First-principles data

Formula	Space group	Theory	Total magnetic moment [μB/formula unit]
Zn2AuSr8	P-1	r²SCAN	0.00
BiCu8	Pmma	r²SCAN	0.00